DFT results

Calculations on H$_{2}$LiNSr$_{2}$ [#62] with r²SCAN yield an energy above the convex hull of 46 meV/atom, an atomisation energy per atom of 3.06 eV/atom and a D$_{calc}$ of 3.27 g/cm3.
Calculations on K3Nd2AcTe6 [C2/m] with r2SCAN+rVV10 (remark: 4f levels left out) yield an energy above the convex hull of 4 meV/atom, a D$_{calc}$ of 5.07 g/cm3 and a ΔE$_{f}$ with SOC of -1.682 eV/atom.
Calculations on Ac$_{3}$BiCs$_{4}$S$_{8}$ [#166] with r2SCAN+rVV10 yield an energy above the convex hull of 7 meV/atom, an atomisation energy per atom of 4.48 eV/atom, a D$_{calc}$ of 5.20 g/cm3 and a ΔE$_{f}$ with SOC of -1.847 eV/atom.
Calculations on C$_{4}$H$_{10}$BaN$_{8}$O$_{6}$ [#2] with r2SCAN+rVV10 yield an energy above the convex hull of 249 meV/atom, an atomisation energy per atom of 4.48 eV/atom and a D$_{calc}$ of 2.36 g/cm3.
With r2SCAN+rVV10, we obtain for C$_{16}$H$_{18}$CuO$_{10}$ [#2] an energy above the convex hull of 171 meV/atom, an atomisation energy per atom of 4.92 eV/atom and a D$_{calc}$ of 1.77 g/cm3.
In experiments on N2S4 (phase not stated), the density is 2.21 g/cm³. With r2SCAN+rVV10, we obtain for N$_{2}$S$_{4}$ [#102] an energy above the convex hull of 439 meV/atom, an atomisation energy per atom of 3.23 eV/atom and a D$_{calc}$ of 2.23 g/cm3.
With r2SCAN+U, we obtain for Br$_{6}$Cs$_{2}$LiNp [#225] an energy above the convex hull of 2 meV/atom and a D$_{calc}$ of 4.60 g/cm3.
Calculations on Ca(NH2SO3)2·4H2O [C2/c] with r2SCAN+rVV10 yield an energy above the convex hull of 65 meV/atom, an atomisation energy per atom of 3.98 eV/atom and a D$_{calc}$ of 2.08 g/cm3.
With r²SCAN, we obtain for B$_{3}$Ca$_{4}$DyO$_{10}$ [#8] (remark: 4f levels left out) an energy above the convex hull of 3 meV/atom and a D$_{calc}$ of 3.85 g/cm3.
With r2SCAN+rVV10, we obtain for CoC6O2N6H8 [C2/m] an energy above the convex hull of 290 meV/atom, an atomisation energy per atom of 4.66 eV/atom and a D$_{calc}$ of 1.78 g/cm3.
Calculations on CsF$_{8}$NpRb$_{2}$ [#119] with r²SCAN yield an energy above the convex hull of 6 meV/atom, an atomisation energy per atom of 4.51 eV/atom, a D$_{calc}$ of 4.76 g/cm3 and a ΔE$_{f}$ with SOC of -3.393 eV/atom.
With r2SCAN+U, we obtain for Rb2NpPuO6 [Fm-3m] an energy above the convex hull of 64 meV/atom and a D$_{calc}$ of 7.70 g/cm3.
With r2SCAN+rVV10, we obtain for RbBePuSe3 [P21/m] an energy above the convex hull of 62 meV/atom, an atomisation energy per atom of 4.22 eV/atom, a D$_{calc}$ of 5.46 g/cm3 and a ΔE$_{f}$ with SOC of -1.451 eV/atom.
Calculations on C$_{14}$H$_{12}$CoN$_{2}$O$_{10}$ [#2] with r2SCAN+rVV10 yield an energy above the convex hull of 160 meV/atom, an atomisation energy per atom of 5.19 eV/atom and a D$_{calc}$ of 2.00 g/cm3.
Experiment gives BiO4V (pucherite, Pbcn) a density of 6.69 g/cm³. Calculations on BiO$_{4}$V [#52] with r²SCAN yield an energy above the convex hull of 61 meV/atom, an atomisation energy per atom of 5.11 eV/atom, a D$_{calc}$ of 6.91 g/cm3 and a ΔE$_{f}$ with SOC of -1.977 eV/atom.
Calculations on Cs3Rb4KF8 [R-3m] with r²SCAN yield an energy above the convex hull of 17 meV/atom, an atomisation energy per atom of 3.66 eV/atom and a D$_{calc}$ of 4.07 g/cm3.
Experimentally, F4V (P21/m) has a density of 3.15 g/cm³. With r2SCAN+U+rVV10, we obtain for F$_{4}$V [#55] an energy above the convex hull of 50 meV/atom and a D$_{calc}$ of 3.48 g/cm3.
Calculations on Nd$_{2}$Rb$_{2}$Se$_{6}$Zr [#12] with r2SCAN+rVV10 (remark: 4f levels left out) yield an energy above the convex hull of 21 meV/atom and a D$_{calc}$ of 4.71 g/cm3.
Calculations on Bi$_{3}$O$_{12}$Ti$_{3}$Y [#7] with r²SCAN yield an energy above the convex hull of 0.0 meV/atom, an atomisation energy per atom of 5.76 eV/atom, a D$_{calc}$ of 7.21 g/cm3 and a ΔE$_{f}$ with SOC of -2.577 eV/atom.
When CuSO4·3H2O (Cc) is measured, the density is 2.68 g/cm³ (bonattite). With r2SCAN+rVV10, we obtain for bonattite (CuSO$_{4}$·3H$_{2}$O) an energy above the convex hull of 0.0 meV/atom, an atomisation energy per atom of 3.91 eV/atom and a D$_{calc}$ of 2.75 g/cm3.
Calculations on C$_{24}$H$_{22}$Na$_{2}$O$_{12}$P$_{4}$ [#2] with r2SCAN+rVV10 yield an energy above the convex hull of 111 meV/atom, an atomisation energy per atom of 5.16 eV/atom and a D$_{calc}$ of 1.81 g/cm3.
Calculations on YCrNpO6 [P-31c] with r²SCAN yield an energy above the convex hull of 27 meV/atom, an atomisation energy per atom of 6.35 eV/atom, a D$_{calc}$ of 6.72 g/cm3 and a ΔE$_{f}$ with SOC of -3.159 eV/atom.
Calculations on Sb2O(SO4)(TeO3) [P-1] with r²SCAN yield an energy above the convex hull of 0.0 meV/atom, an atomisation energy per atom of 4.11 eV/atom, a D$_{calc}$ of 4.78 g/cm3 and a ΔE$_{f}$ with SOC of -1.348 eV/atom.
With r²SCAN, we obtain for CuMg$_{2}$Nb$_{2}$O$_{8}$ [#15] an energy above the convex hull of 61 meV/atom, an atomisation energy per atom of 5.89 eV/atom and a D$_{calc}$ of 4.92 g/cm3.